compound, space group, case, theory, remark, result
Lu3Ga5O12 (lutetium gallium garnet), Ia-3d, -, DFT (r2SCAN), without LO-TO splitting, maximum zone-center phonon frequency (no LO-TO splitting) 763 cm-1
Hf5ZrRu6, Cmmm, -, DFT (r2SCAN), -, spectral reflectance R(λ) at 450 nm 46 %; spectral reflectance R(λ) at 550 nm 50 %; spectral reflectance R(λ) at 633 nm 53 %; spectral reflectance R(λ) at 650 nm 54 %
BaRu2Ga2B, P4/mmm, -, DFT (r2SCAN), -, main component V_zz of the EFG tensor at B 1.92 ×10²¹ V/m²; B-site field-gradient asymmetry parameter 0.00; B quadrupolar coupling constant C_Q (absolute value) 1.88 MHz; highest NQR transition frequency for B 0.941 MHz
SrTa2O6, Pnma, at 600 K, DFT (r2SCAN), -, phonon frequency below which 50% of the heat is carried 73 cm-1; phonon frequency below which 90% of the heat is carried 274 cm-1
PbMg3SeTe3, Pmm2, -, DFT (PBEsol), -, ε(0) 9.5
Rb2Mg2InBr7, I4/mmm, -, r2SCAN with spin–orbit coupling, -, electronic band gap at the r2SCAN+SOC level 4.04 eV
CsPdPtGe2, I-4m2, -, DFT (r2SCAN), -, formation energy per atom -0.46 eV atom⁻¹
NiCoIr2O6, P1, -, r2SCAN+U, -, formation energy per atom -1.00 eV atom⁻¹
CaZnOS (calcium zinc oxysulfide), Cmc21, -, DFT (r2SCAN), -, shortest Zn–O distance 1.91 angstrom; shortest Ca–O distance 2.27 angstrom; shortest Zn–S distance 2.38 angstrom
Pb2YTaO6, C2/m, -, DFT (r2SCAN), -, formation energy per atom -2.58 eV atom⁻¹
B19 WIr, Pmma, -, DFT (r2SCAN), -, rms displacement of W along the a axis at 298 K 0.051 angstrom; rms vibrational amplitude of W in the b direction at 298 K 0.048 angstrom; square root of the c-axis mean-square displacement (MSD) of W at 298 K 0.046 angstrom; rms displacement of Ir along the a axis at 298 K 0.048 angstrom; rms vibrational amplitude of Ir in the b direction at 298 K 0.044 angstrom; square root of the c-axis mean-square displacement (MSD) of Ir at 298 K 0.048 angstrom
ordered MoS0.5Se0.5Te, P3m1, -, HSE06+D3(BJ), -, volume per atom 20.1 Å^3/atom